According to PET-OMat-S (machine-learned potential), Ba2CuMoSe6 [I4/m] has a cell volume V of 533.4 Å³, a number of formula units Z of 2 and a volume per atom of 26.67 Å³.
According to GGA-PBE, trigonal Hg2STe [P3m1] has a cell volume V of 128.9 Å³ and a number of formula units Z of 1.
At the r2SCAN+D3(BJ) level, monoclinic HfZrS2Se2 [P2/m] shows a cell volume V (6 atoms) of 143.5 Å³.
At the PET-OMat-S (machine-learned potential) level, trigonal MnFePtNi9 [P3m1] shows a cell volume V (Z = 1) of 138.1 Å³.
According to GGA-PBEsol, cubic TiMo2Al [F-43m] has a cell volume V of 243.4 Å³, a number of atoms in the cell of 16 and a volume per atom of 15.21 Å³.
According to GGA-PBEsol, GaAlNAs [P3m1] has a cell volume V of 65.77 Å³ and a number of atoms in the cell of 4.
At the GGA-PBEsol level, AlAu7 [P2/m] shows a cell volume V (Z = 1) of 133.6 Å³.
According to r²SCAN, rhombohedral CsKH6GeO6 [R3] has a cell volume V (hexagonal axes, Z = 3) of 499.6 Å³ and a volume per atom of 11.10 Å³.
At the SevenNet-l3i5+D3(BJ) (machine-learned potential) level, AlNbO4 [P2/c] shows a cell volume V of 122.7 Å³, a number of formula units Z of 2 and a volume per atom of 10.22 Å³.
According to GGA-PBE, rhombohedral yttrium indium oxide (YInO3) [R32] has a cell volume V (hexagonal axes, Z = 6) of 422.5 Å³.
At the r²SCAN level, tetragonal CsAg2VO4 [I-42m] shows a cell volume V (Z = 2) of 267.0 Å³.
According to r²SCAN, ZrPt3Si [P4/nmm] has a cell volume V of 163.4 Å³ and a number of formula units Z of 2.
At the SevenNet-l3i5 (machine-learned potential) level, tetragonal WGeSi [P4/mmm] shows a cell volume V of 87.49 Å³ and a number of atoms in the cell of 6.
At the r²SCAN level, La6Mg3W4N16 [I-43d] shows a cell volume V of 1797 Å³ and a number of atoms in the cell of 116.
At the DFT-LDA level, trigonal SnBi4Se7 [P-3m1] shows a cell volume V (Z = 1) of 323.7 Å³ and a volume per atom of 26.97 Å³.
According to PBE+U, hexagonal Cs3K3CoO4 [P63mc] has a cell volume V (22 atoms) of 517.7 Å³.